DFT results

Pd2CeP2 [I4/mmm] by r2SCAN -> imaginary part of the interband dielectric function at 3 eV 10, imaginary part of the interband dielectric function at 5 eV 7.8
Ti4C2AsSe [P-6m2] by r2SCAN -> imaginary part of the interband dielectric function at 3 eV 12, imaginary part of the interband dielectric function at 5 eV 13